At the PET-OMAD-S (machine-learned potential) level, tetragonal CsO2 shows a cell volume (6 atoms) of 132.8 Å³. At the HSE06 level, Li2IrIn (space group F-43m) shows a unit-cell volume (Z = 4) of 244.9 Å³. According to MACE-MPA-0 (machine-learned potential), C2YZr (space group No. 123) has a unit cell volume of 58.99 Å³, a number of atoms in the cell of 4 and a volume per atom of 14.75 Å³. According to r2SCAN+U, Bi7Cu16MnO32 (space group No. 5) has a unit cell volume of 1280 Å³, a number of atoms in the cell of 112 and a volume per atom of 11.43 Å³. At the PBEsol level, GePbSn2 (space group No. 156) shows a cell volume of 132.0 Å³, a number of formula units Z of 1 and a volume per atom of 33.01 Å³. At the PBEsol level, Tb2O2S (space group I4/mmm) shows a unit cell volume (10 atoms) of 163.6 Å³. According to PET-OMat-S (machine-learned potential), Nb8TaZr3 (space group No. 160) has a cell volume V (hexagonal axes) of 719.4 Å³ and a number of formula units Z of 3. At the PET-MAD-S 1.6 (machine-learned potential) level, F6RbScSn (space group No. 1) (remark: doubtful) shows a volume of the unit cell (Z = 1) of 153.3 Å³ and a volume per atom of 17.03 Å³. According to PBEsol, Ag2SiO3 (space group Pmmn) has a unit-cell volume (12 atoms) of 151.1 Å³. At the rVV10 level, O3Sn2 (space group No. 12) shows a unit-cell volume of 321.3 Å³ and a number of atoms in the cell of 20. According to r2SCAN, BiMgO5V (space group No. 14) has a unit cell volume of 445.1 Å³ and a number of atoms in the cell of 32. At the PBEsol level, CoNiSi4 (space group No. 166) shows a unit cell volume (hexagonal axes) of 227.7 Å³, a number of atoms in the cell of 18 and a volume per atom of 12.65 Å³.